Ga₂BaSb₂ (space group R-3m); r2SCAN+rVV10; electric field gradient (EFG) Vzz at gallium nuclei -5.49 ×10²¹ V/m²; gallium electric field gradient (EFG) asymmetry parameter 0.00; magnitude of the Ga quadrupole coupling constant 22.7 MHz; Ga NQR frequency ν_NQR (highest line) 11.4 MHz; electric field gradient (EFG) Vzz at antimony nuclei -16.3 ×10²¹ V/m²
Ir₄ZrY₃ (space group P4/mmm); r²SCAN; electric field gradient (EFG) Vzz at zirconium nuclei 0.84 ×10²¹ V/m²; zirconium electric field gradient (EFG) asymmetry parameter 0.00; magnitude of the Zr quadrupole coupling constant 3.58 MHz; Zr NQR frequency ν_NQR (highest line) 1.08 MHz
AlZn₃La (space group Cmme); r²SCAN; electric field gradient (EFG) Vzz at lanthanum nuclei 6.22 ×10²¹ V/m²; lanthanum electric field gradient (EFG) asymmetry parameter 0.02; magnitude of the La quadrupole coupling constant 31.0 MHz; La NQR frequency ν_NQR (highest line) 6.63 MHz; electric field gradient (EFG) Vzz at aluminum nuclei -1.94 ×10²¹ V/m²; aluminum electric field gradient (EFG) asymmetry parameter 0.02
FeNpO4 (space group P21/c); r2SCAN+U; electric field gradient (EFG) Vzz at iron nuclei 17.7 ×10²¹ V/m²; iron electric field gradient (EFG) asymmetry parameter 0.63
InAgSe₂ (space group R3m); r2SCAN+rVV10; electric field gradient (EFG) Vzz at silver nuclei 10.4 ×10²¹ V/m²; silver electric field gradient (EFG) asymmetry parameter 0.00; electric field gradient (EFG) Vzz at indium nuclei -10.7 ×10²¹ V/m²; indium electric field gradient (EFG) asymmetry parameter 0.00; magnitude of the In quadrupole coupling constant 200 MHz; In NQR frequency ν_NQR (highest line) 33.3 MHz
InY₃Se₂ (space group Immm); r2SCAN+rVV10; electric field gradient (EFG) Vzz at indium nuclei 13.6 ×10²¹ V/m²; indium electric field gradient (EFG) asymmetry parameter 0.42; magnitude of the In quadrupole coupling constant 253 MHz; In NQR frequency ν_NQR (highest line) 41.6 MHz; electric field gradient (EFG) Vzz at selenium nuclei 1.17 ×10²¹ V/m²; selenium electric field gradient (EFG) asymmetry parameter 0.20
IrV₂Ti (space group Ama2); r²SCAN; electric field gradient (EFG) Vzz at titanium nuclei 4.04 ×10²¹ V/m²; titanium electric field gradient (EFG) asymmetry parameter 0.07; magnitude of the Ti quadrupole coupling constant 24.2 MHz; Ti NQR frequency ν_NQR (highest line) 5.17 MHz
RhFeSrGe₂ (space group I-4m2); r²SCAN; electric field gradient (EFG) Vzz at rhodium nuclei 1.12 ×10²¹ V/m²; rhodium electric field gradient (EFG) asymmetry parameter 0.58; electric field gradient (EFG) Vzz at germanium nuclei 9.21 ×10²¹ V/m²; germanium electric field gradient (EFG) asymmetry parameter 0.61; magnitude of the Ge quadrupole coupling constant 43.6 MHz; Ge NQR frequency ν_NQR (highest line) 7.05 MHz
LuSrIO₆ (space group P-31c); r²SCAN; electric field gradient (EFG) Vzz at strontium nuclei -0.92 ×10²¹ V/m²; strontium electric field gradient (EFG) asymmetry parameter 0.00; magnitude of the Sr quadrupole coupling constant 6.81 MHz; Sr NQR frequency ν_NQR (highest line) 1.13 MHz; electric field gradient (EFG) Vzz at lutetium nuclei 23.4 ×10²¹ V/m²; lutetium electric field gradient (EFG) asymmetry parameter 0.00
Fe₂Sc₅Te₂ (space group Cmcm); r²SCAN; electric field gradient (EFG) Vzz at tellurium nuclei 6.40 ×10²¹ V/m²; tellurium electric field gradient (EFG) asymmetry parameter 0.28
CoNa₆F₈ (space group Fm-3m); r2SCAN+U; electric field gradient (EFG) Vzz at sodium nuclei 0.52 ×10²¹ V/m²; sodium electric field gradient (EFG) asymmetry parameter 0.68; magnitude of the Na quadrupole coupling constant 1.31 MHz; Na NQR frequency ν_NQR (highest line) 0.704 MHz; electric field gradient (EFG) Vzz at cobalt nuclei 9.99 ×10²¹ V/m²; cobalt electric field gradient (EFG) asymmetry parameter 0.00
Ir₅Fe₂Mn (space group Pbam); r²SCAN; electric field gradient (EFG) Vzz at manganese nuclei 2.46 ×10²¹ V/m²; manganese electric field gradient (EFG) asymmetry parameter 0.64; magnitude of the Mn quadrupole coupling constant 19.6 MHz; Mn NQR frequency ν_NQR (highest line) 5.50 MHz; electric field gradient (EFG) Vzz at iron nuclei -1.04 ×10²¹ V/m²; iron electric field gradient (EFG) asymmetry parameter 0.89